DFT results

We ran PET-OMAD, anharmonic (SCPH), static frequency at 300 K (on a structure that the potential relaxed and DFT didn't) on cubic potassium bismuthide (temperature: 300) and found that its static frequency of the lowest-lying zone-centre optic mode at 300 K by SCPH with a machine-learning interatomic potential is 53 1/cm.